Within r2SCAN meta-GGA, AlBa3In3 [C2/m, No. 12] is found to have a unit cell volume of 1031 Å³ and a number of formula units Z of 4. Within rVV10, BiSb3S3 [R-3m] is found to have a cell volume V (hexagonal axes, Z = 6) of 1176 Å³. hexagonal GaN was studied in rVV10, where its cell volume (Z = 2) equals 47.88 Å³. Cs2CdF4 [I4/mmm] was studied in r2SCAN meta-GGA, where its conventional cell volume (14 atoms) equals 295.7 Å³. Within DFT (PBE), CaLa2Ti [P-3m1, No. 164] is found to have a volume of the unit cell of 130.0 Å³ and a number of formula units Z of 1. Pb2SSnTe2 [Imm2, No. 44] was studied in PET-OMat-S (machine-learned potential), where its unit cell volume equals 382.6 Å³ and its number of atoms in the cell equals 12. Within r2SCAN+U, MoNiO7W [R3, No. 146] is found to have a unit-cell volume (hexagonal axes) of 545.1 Å³, a number of formula units Z of 3 and a volume per atom of 18.17 Å³. Within r2SCAN meta-GGA, Ga4Np [Imma, No. 74] is found to have a conventional cell volume (20 atoms) of 378.8 Å³ and a volume per atom of 18.94 Å³. Within HSE06 hybrid DFT, HfNbO4 [I41md, No. 109] is found to have a unit cell volume of 291.8 Å³ and a number of formula units Z of 4. Within r2SCAN meta-GGA, HfN3Ti2 [Immm, No. 71] is found to have a unit cell volume of 123.4 Å³, a number of atoms in the cell of 12 and a volume per atom of 10.28 Å³. Within PET-OMat-S (machine-learned potential), Cd7S5SeTe [R3m, No. 160] is found to have a volume of the conventional unit cell (hexagonal axes) of 1176 Å³ and a number of formula units Z of 3. Ag8Al8Ca3Sr [I4mm, No. 107] was studied in HSE06 hybrid DFT, where its unit cell volume equals 852.8 Å³ and its number of formula units Z equals 2. La2STe [P63/mmc, No. 194] was studied in r2SCAN meta-GGA, where its cell volume equals 238.7 Å³, its number of formula units Z equals 2 and its volume per atom equals 29.83 Å³. Within DFT (PBEsol), C2SiZr [R3m, No. 160] is found to have a conventional cell volume (hexagonal axes) of 157.7 Å³ and a number of formula units Z of 3. Within r2SCAN meta-GGA, Co3Ga2Sn [P-6m2, No. 187] is found to have a cell volume V (6 atoms) of 92.58 Å³. Within r2SCAN+U, Rb2MnV2O6Cl2 [Iba2] is found to have a unit cell volume (52 atoms) of 1004 Å³.